Calculated properties

| Compound | Space group | Functional | Result |
|---|---|---|---|
| Mn₂Ag₄GaSi | No. 166 | PET-OMat-S (machine-learned potential) | volume of the conventional unit cell (hexagonal axes, 24 atoms) 393.4 Å³; volume per atom 16.39 Å³ |
| tetragonal lead titanate | - | PET-OMat-S+D3(BJ) (machine-learned potential) | unit cell volume (5 atoms) 64.73 Å³ |
| yttrium iridate | No. 227 | r²SCAN-L | unit cell volume (Z = 8) 1061 Å³; volume per atom 12.06 Å³ |
| MgPd₂ | No. 62 | DFT-r2SCAN | unit cell volume (12 atoms) 183.5 Å³; volume per atom 15.29 Å³ |
| RbZn₄As₃ | No. 166 | DFT-PBE | cell volume V (hexagonal axes, Z = 3) 560.9 Å³ |
| BaCrF₆ | No. 225 | SCAN+rVV10 | conventional cell volume 677.2 Å³; number of atoms in the cell 32; volume per atom 21.16 Å³ |
| GaAsSiTe | No. 156 | r²SCAN+rVV10 | unit cell volume (4 atoms) 105.4 Å³ |
| SrCd₂F₆ | No. 164 | revPBE+D3(BJ) | volume of the conventional unit cell (9 atoms) 132.7 Å³ |